r2SCAN+rVV10 predicts that ZrHoSb [I4/mmm, No. 139] has a conventional cell volume (Z = 4) of 297.4 Å³.